| formula | method | remark | result |
|---|---|---|---|
| I-42d CuInSe2(101) on I-42d ZnSnAs2(101), fit 2 | r2SCAN+rVV10 | - | work of separation (WoS) 0.73 J m⁻²; shortest interatomic distance across the interface 2.47 angstrom; interface dipole 0.20 eV |
| orthorhombic cadmium diphosphide (010)/orthorhombic Sr₃SiO (010) junction | r2SCAN+rVV10 | - | work of interfacial separation 1.60 J m⁻²; shortest interatomic distance across the interface 2.21 angstrom; interface dipole 1.44 eV |
| cubic lead (100)/tetragonal AgLaOS (103) junction, coincidence cell 2 | r2SCAN+rVV10 | this method failed a lab check: work of separation | work of interfacial separation 0.907 J m⁻² |
| tetragonal hafnium germanate (001)/cubic ruthenium monosilicide (100) junction | r2SCAN+rVV10 | - | work of interfacial separation 1.23 J m⁻²; shortest interatomic distance across the interface 1.89 angstrom; interface dipole -0.31 eV |